BaPdP₂O₇ (Pnma)
functional: G₀W₀@r2SCAN, before the exciton
theoretical G0W0 band gap without excitonic effects: 4.08 eV

sphalerite ZnTe
functional: G₀W₀@r2SCAN, before the exciton
theoretical G0W0 band gap without excitonic effects: 2.65 eV